Computed values

MgPb2S4Sn (P2/m) | DFT (PBEsol) | volume of the conventional unit cell 185.3 Å³ | number of atoms in the cell 8 | volume per atom 23.16 Å³
Ra2SrTe6 (I422) | r2SCAN+rVV10 | volume of the conventional unit cell (36 atoms) 1406 Å³
Y2S3 (P-3m1) | PET-MAD-S 1.6 (machine-learned potential) | volume of the conventional unit cell 117.9 Å³ | number of atoms in the cell 5
Li2TaAsO6 (P4/m) | DFT (PBE) | volume of the conventional unit cell 105.1 Å³ | number of atoms in the cell 10 | volume per atom 10.51 Å³
FI5P3Rh3 (P31m) | PET-MAD-S 1.6+D3(BJ) (machine-learned potential) | volume of the conventional unit cell 292.9 Å³ | number of atoms in the cell 12
S2Se2VZr (P-3m1) | rev-vdW-DF2 | volume of the conventional unit cell 127.0 Å³ | number of formula units Z 1
yavapaiite-type BaGeO8P2 (C2/m) | AM05 | volume of the conventional unit cell 317.8 Å³ | number of atoms in the cell 24
As2K2Ni (Cmcm) | PET-OMat-S (machine-learned potential) | volume of the conventional unit cell 544.6 Å³ | number of formula units Z 4 | volume per atom 27.23 Å³
MnNi3 (I4/mmm) | r2SCAN meta-GGA | volume of the conventional unit cell 89.84 Å³ | number of formula units Z 2
AuCu2Zn (Pmm2) | r2SCAN meta-GGA | volume of the conventional unit cell 54.20 Å³ | number of atoms in the cell 4
C10H10Cl4N2Zn (P21/c) | r2SCAN+D3(BJ) | volume of the conventional unit cell 1317 Å³ | number of atoms in the cell 108
CaIn2Po4 (I422) | DFT (PBEsol) | volume of the conventional unit cell (Z = 2) 486.7 Å³
MnTe (Fm-3m) | DFT (PBEsol) (remark: not the ground state) | volume of the conventional unit cell (8 atoms) 174.7 Å³
Ba2O6PbZr (P4/mmm) | DFT (PBEsol) | volume of the conventional unit cell (10 atoms) 150.7 Å³
RuRhAl2 (P4/mmm) | r2SCAN meta-GGA | volume of the conventional unit cell 52.85 Å³ | number of formula units Z 1
vanadium mononitride (F-43m) | MACE-MPA-0 (machine-learned potential) | volume of the conventional unit cell (Z = 4) 83.12 Å³ | volume per atom 10.39 Å³
CaO6SrZr2 (Cmmm) | rigid-ion Morse (force field) | volume of the conventional unit cell 274.8 Å³ | number of formula units Z 2
AsCu2Fe2P (P4mm) | PET-OMat-S (machine-learned potential) | volume of the conventional unit cell 74.93 Å³ | number of formula units Z 1
Zr2N (I41/amd) | r2SCAN meta-GGA | volume of the conventional unit cell 197.0 Å³ | number of atoms in the cell 12
F6GeTe (R-3) | r2SCAN meta-GGA | volume of the conventional unit cell (hexagonal axes, Z = 3) 468.8 Å³
Ce3Co2Zn2 (C2/m) | PET-OMat-S (machine-learned potential) | volume of the conventional unit cell (Z = 2) 291.5 Å³
In4RhY5 (P4/mmm) | r2SCAN meta-GGA | volume of the conventional unit cell (Z = 1) 251.7 Å³
NaSr2OsTc2O9 (P-3) | r2SCAN meta-GGA | volume of the conventional unit cell (30 atoms) 358.8 Å³ | volume per atom 11.96 Å³
O3-NaO2Rh | PET-OMAD-S (machine-learned potential) | volume of the conventional unit cell (hexagonal axes, Z = 3) 128.9 Å³ | volume per atom 10.74 Å³